Calculated properties

| Compound | Space group | Functional | Result |
|---|---|---|---|
| ilmenite nickel(II) titanate | - | MS2 | cell volume (hexagonal axes) 299.4 Å³; number of formula units Z 6; volume per atom 9.980 Å³ |
| magnesium | #166 | MACE-MPA-0 (machine-learned potential) | conventional cell volume (hexagonal axes, 9 atoms) 205.3 Å³ |